According to ensemble Monte Carlo (on r²SCAN's valleys corrected by HSE06), ZnCaSe<sub>2</sub> (space group Pmn2<sub>1</sub>) (remark: still rising where the simulation ends) has a maximum drift velocity of electrons of 0.95 10⁷ cm/s. At the ensemble Monte Carlo (on r²SCAN's valleys corrected by HSE06) level, ZnMgO<sub>2</sub> (space group R-3m) (bands: hse06, direction: fastest, kelvin: 300, field: 300, length: 50) (remark: still rising where the simulation ends) shows a maximum drift velocity of electrons of 2.57 10⁷ cm/s. At the ensemble Monte Carlo (on r²SCAN's valleys corrected by HSE06) level, Y3GaS6 (space group Cmc21) (remark: with couplings borrowed from higher states) shows a maximum drift velocity of electrons of 0.636 10⁷ cm/s, a field at which electrons reach 90% of their maximum velocity of 340 kV/cm, an electron mobility along the field by Monte Carlo of 32 cm²/(V s), a mean energy of electrons at 100 kV/cm of 0.047 eV, a mean velocity of electrons over their first 50 nm at 100 kV/cm of 0.27 10⁷ cm/s and a drift velocity of electrons at 100 kV/cm of 0.27 10⁷ cm/s.